First-principles data

1. Mg<sub>4</sub>TiN<sub>4</sub> (Cmcm, orthorhombic), temperature: 900, carriers: holes, doping: 19: AMSET, without screening, in r2SCAN with spin-orbit coupling hole mobility at 900 K (AMSET) 1 cm²/(V s), AMSET-predicted Seebeck coefficient α at n<sub>h</sub> = 10¹⁹ cm⁻³ and T = 900 K 621 uV/K, AMSET power factor S²σ at optimal hole doping at 900 K 6.2 μW/(cm K²)
2. ZrGeO3 (R-3): AMSET without the carriers' screening of phonons (r2SCAN's bands fitted to HSE06's, with spin-orbit coupling) hole mobility at 900 K (AMSET) 4 cm²/(V s), AMSET power factor S²σ at optimal hole doping at 900 K 2.2 μW/(cm K²), AMSET-predicted Seebeck coefficient α at n<sub>h</sub> = 10¹⁹ cm⁻³ and T = 900 K 375 uV/K, ZT_max (p-type, T = 900 K, κ<sub>ph</sub> assumed) 0.18, second-best-axis μ<sub>p</sub> at 900 K computed with AMSET 5 cm²/(V s), Fröhlich scattering rate for holes in the pristine material at 900 K 490.0 per ps